{"compound": "V5WMo4", "space_group": "P4/mmm", "method": "r2SCAN", "bare Drude plasma energy [eV]": 7.48, "smallest eigenvalue of the unscreened plasma frequency tensor [eV]": 7.04, "position of the lowest plasmon resonance [eV]": 11.33, "Q_LSP (−ε′/ε″) at 633 nm": 0.02, "percentage of solar radiation absorbed by an opaque slab [%]": 33, "luminous transmittance of a 10 nm thick film [%]": 15}
{"compound": "substitutional Al on the Ga/In site at the TiN(001)/In0.5Ga0.5As(001) interface", "system": "sheet concentration of 1.44×10¹⁴ atoms/cm²", "method": "HSE06", "remark": "an idealized interface; the same calculation in r2SCAN failed its lab check on Si and Ge", "substitutional impurity energy on the gallium site in the bulk region of In0.5Ga0.5As, referenced to the principal interface site [eV]": 0.09, "energy difference ΔE when replacing In in the fourth In0.5Ga0.5As atomic layer, measured from the main interface site [eV]": 0.00, "energy difference ΔE when replacing Ga in the fourth In0.5Ga0.5As atomic layer, measured from the main interface site [eV]": 0.10}
{"compound": "Y5Te4Se", "space_group": "I4/m", "method": "r²SCAN+rVV10", "magnetic moment per atom [μB/atom]": 0.00}
{"compound": "Nb10Ge6C", "space_group": "P-31m", "method": "r2SCAN", "(ρλ)_max (worst transport axis) [×10⁻¹⁶ Ω m²]": 17.3}
{"compound": "hexagonal WC", "space_group": "P-6m2", "method": "r²SCAN+rVV10", "shear elastic modulus [GPa]": 301, "E-modulus [GPa]": 726, "expt.": "shear modulus 262 GPa (298 K), Young's modulus 720 GPa (298 K)"}
{"compound": "amorphous As28Sb8Te40Se24", "method": "r²SCAN+rVV10", "remark": "a learned potential made the glass; its conductivities tend to be high", "Cahill–Pohl κ_min at 300 K [W/m-K]": 0.25, "κ_min (Cahill-Pohl, high-T limit) [W/m-K]": 0.25, "longitudinal sound velocity [km/s]": 2.21, "shear wave velocity [km/s]": 1.17}
{"compound": "Cu7Pb", "space_group": "Fm-3m", "method": "PBEsol", "bulk modulus B [GPa]": 133}
{"compound": "Tl2AgI3", "space_group": "R-3", "method": "r²SCAN+rVV10", "vibrational free energy at 50 K [meV per atom]": 7, "vibrational free energy at 100 K [meV per atom]": -7, "vibrational free energy at 200 K [meV per atom]": -52, "vibrational free energy at 298 K [meV per atom]": -109, "vibrational free energy at 600 K [meV per atom]": -328, "vibrational free energy at 1000 K [meV per atom]": -678}
{"compound": "Ga2Al5P4Sb3", "space_group": "R3m", "system": "+4.5% biaxial (11-20) strain at constant perpendicular cell length", "method": "PBEsol", "lowest q = 0 optical phonon frequency ν_opt (minus sign if imaginary) [cm-1]": 34.46}
{"compound": "Gd4CoCl5", "space_group": "C2/m", "method": "r²SCAN+rVV10", "c-axis hole effective mass [m_e]": 1.4, "effective mass of holes in the b direction [m_e]": 1.6}
{"compound": "ZnMo2O7", "space_group": "P2_1", "system": "Li dopant on a Zn site", "method": "r²SCAN with HSE06 band edges", "emission FWHM at 300 K for electron capture in charge state 0 [eV]": 0.84}
{"compound": "C17H16N2O4S", "space_group": "P-1", "method": "r²SCAN+rVV10", "average QTAIM charge of C [e]": 0.33, "average QTAIM charge of H [e]": 0.09, "average QTAIM charge of O [e]": -1.19, "average QTAIM charge of N [e]": -1.32, "average QTAIM charge of S [e]": 0.34}
{"compound": "Y4Mg", "space_group": "R-3m", "method": "r2SCAN", "ħω_p [eV]": 2.57, "Fermi-surface rms average of v_F [×10⁵ m/s]": 3.22, "ρ_0λ product [×10⁻¹⁶ Ω m²]": 25.4, "lowest free-carrier plasma energy [eV]": 1.37, "highest plasma frequency ω_p in any direction [eV]": 2.99, "product of bulk resistivity and mean free path (ρ_0λ) along the optimal axis [×10⁻¹⁶ Ω m²]": 19.0}
{"compound": "Ba2PdF6", "space_group": "Cmce", "method": "HSE06", "electronic dielectric constant": 2.36, "refractive index": 1.54, "n_max − n_min": 0.025, "sub-bandgap reflectance": 0.045, "α_el [Å³ per formula unit]": 12.2}
{"compound": "CdZn4Se4Te", "space_group": "R3m", "method": "Stillinger-Weber (force field)", "lowest q = 0 optical phonon frequency ν_opt (minus sign if imaginary) [cm-1]": 36.94}
{"compound": "a-(SiO2)0.61(BaO)0.39", "method": "r²SCAN+rVV10", "remark": "a learned potential made the glass", "mass density (ρ) [g/cc]": 3.83}